First-principles data

KSrVO4 in P212121 (at 300 K) was studied in r²SCAN, where its phonon thermal conductivity equals 1.5 W m-1 K-1, its kL (no isotope scattering) equals 1.5 W m-1 K-1, its κph with boundary scattering for 100 nm grains equals 1.4 W m-1 K-1, its lattice thermal diffusivity αL equals 0.72 mm²/s, its CV per unit volume equals 2.12 MJ/(m³ K) and its Cv-weighted anharmonic phonon linewidth as % of frequency equals 3.1. Within r²SCAN, Ba2YBiO6 in C2/m (at 300 K) is found to have a lattice contribution to the thermal conductivity parallel to a of 1.5 W m-1 K-1, a κL,b of 1.7 W m-1 K-1 and a κL along c of 1.8 W m-1 K-1. In3Al5O12 in Ia-3d, cubic (calculated at 600 K) was studied in r²SCAN, where its phonon thermal conductivity equals 2.5 W m-1 K-1, its kL (no isotope scattering) equals 2.6 W m-1 K-1, its κph with boundary scattering for 100 nm grains equals 2.4 W m-1 K-1, its lattice thermal diffusivity αL equals 0.70 mm²/s, its CV per unit volume equals 3.60 MJ/(m³ K) and its Cv-weighted anharmonic phonon linewidth as % of frequency equals 6.6. Pt2Al3 in P-3m1 (at 600 K) was studied in r²SCAN (remark: metallic, and in good metals electrons carry most of the heat; by r2SCAN, their part is 120 W/(m K) at 300 K; the lattice part leaves out scattering by electrons, so may be too high), where its phonon thermal conductivity equals 4.3 W m-1 K-1, its kL (no isotope scattering) equals 4.3 W m-1 K-1, its κph with boundary scattering for 100 nm grains equals 2.8 W m-1 K-1, its lattice thermal diffusivity αL equals 1.7 mm²/s, its CV per unit volume equals 2.53 MJ/(m³ K) and its Cv-weighted anharmonic phonon linewidth as % of frequency equals 3.0. Within r²SCAN, FeAsP in Pmn2_1, orthorhombic (calculated at 300 K) is found to have a phonon thermal conductivity of 42 W m-1 K-1, a kL (no isotope scattering) of 42 W m-1 K-1, a κph with boundary scattering for 100 nm grains of 24 W m-1 K-1, a lattice thermal diffusivity αL of 16 mm²/s, a CV per unit volume of 2.57 MJ/(m³ K) and a Cv-weighted anharmonic phonon linewidth as % of frequency of 0.26. Within r²SCAN, Sr3TiGe2O9 in P-3m1, trigonal (calculated at 300 K) is found to have a lattice contribution to the thermal conductivity parallel to a of 8.5 W m-1 K-1, a κL,b of 8.5 W m-1 K-1 and a κL along c of 8.0 W m-1 K-1. Within r²SCAN, Ba2ScIrO6 in Fm-3m, cubic (calculated at 600 K) is found to have a phonon thermal conductivity of 4.2 W m-1 K-1, a kL (no isotope scattering) of 4.3 W m-1 K-1, a κph with boundary scattering for 100 nm grains of 3.2 W m-1 K-1, a lattice thermal diffusivity αL of 1.5 mm²/s, a CV per unit volume of 2.90 MJ/(m³ K) and a Cv-weighted anharmonic phonon linewidth as % of frequency of 4.1. Within r²SCAN+rVV10, SrZnCl4 in I4_1/a, tetragonal (calculated at 300 K) is found to have a phonon thermal conductivity of 1.5 W m-1 K-1, a kL (no isotope scattering) of 1.5 W m-1 K-1, a κph with boundary scattering for 100 nm grains of 1.2 W m-1 K-1, a lattice thermal diffusivity αL of 0.94 mm²/s, a CV per unit volume of 1.57 MJ/(m³ K) and a Cv-weighted anharmonic phonon linewidth as % of frequency of 3.7. MgGeSb2 in I-42d, tetragonal (calculated at 600 K) was studied in r²SCAN+rVV10, where its phonon thermal conductivity equals 3.4 W m-1 K-1, its kL (no isotope scattering) equals 3.5 W m-1 K-1, its κph with boundary scattering for 100 nm grains equals 2.0 W m-1 K-1, its lattice thermal diffusivity αL equals 2.6 mm²/s, its CV per unit volume equals 1.31 MJ/(m³ K) and its Cv-weighted anharmonic phonon linewidth as % of frequency equals 2.3. Within r²SCAN+rVV10, MgAl2Te4 in I-4, tetragonal (calculated at 300 K) is found to have a phonon thermal conductivity of 5.1 W m-1 K-1, a kL (no isotope scattering) of 5.2 W m-1 K-1, a κph with boundary scattering for 100 nm grains of 2.9 W m-1 K-1, a lattice thermal diffusivity αL of 4.3 mm²/s, a CV per unit volume of 1.19 MJ/(m³ K) and a Cv-weighted anharmonic phonon linewidth as % of frequency of 0.71. ZnTiN2 in I-42d, tetragonal (calculated at 600 K) was studied in r²SCAN, where its lattice contribution to the thermal conductivity parallel to a equals 12 W m-1 K-1, its κL,b equals 12 W m-1 K-1 and its κL along c equals 14 W m-1 K-1. La3AuGeSe7 in P63 (at 300 K) was studied in r²SCAN+rVV10, where its phonon thermal conductivity equals 1.5 W m-1 K-1, its kL (no isotope scattering) equals 1.5 W m-1 K-1, its κph with boundary scattering for 100 nm grains equals 1.0 W m-1 K-1, its lattice thermal diffusivity αL equals 0.98 mm²/s, its CV per unit volume equals 1.54 MJ/(m³ K) and its Cv-weighted anharmonic phonon linewidth as % of frequency equals 1.4.